{"compound": "SrLi4Br6", "space_group": "No. 63", "method": "DFT (r2SCAN)", "volume of the unit cell [Å³]": 1046, "number of atoms in the cell": 44}